Q: What does Boltzmann equation in r2SCAN+U give for Cu2ZnO4 (I41/amd)?
A: The κ$_C$/(κ$_P$ + κ$_C$) at room temperature (r2SCAN+U phonon BTE) is 2.11 %, the ratio of maximum to minimum directional lattice thermal conductivity at room temperature from the Boltzmann transport equation with r2SCAN+U is 4.60, the r2SCAN+U BTE phonon thermal conductivity κ$_{ph}$ in the direction of poorest heat conduction at room temperature is 7.15 W m⁻¹ K⁻¹, the mean relative phonon linewidth at room temperature (BTE, r2SCAN+U) is 1.18 % and the directionally averaged κ$_L$ at room temperature (BTE, r2SCAN+U) is 24.32 W m⁻¹ K⁻¹.

Task: estimate the Boltzmann equation in r2SCAN+U result for RuCuAg$_2$O$_4$ (P2/m).
Answer: κ$_C$/(κ$_P$ + κ$_C$) at room temperature (r2SCAN+U phonon BTE) 5.00 % and mode-averaged phonon linewidth normalized by frequency at room temperature in r2SCAN with a Hubbard U correction 3.2 %